| Formula | Symmetry | Method | Rms displacement along one axis at 0 K (K) [Å] | Rms displacement along one axis at 0 K (Sm) [Å] | Rms displacement along one axis at 0 K (Se) [Å] |
|---|---|---|---|---|---|
| KSmSe2 | R-3m | r2SCAN+rVV10 | 0.061 | 0.036 | 0.043 |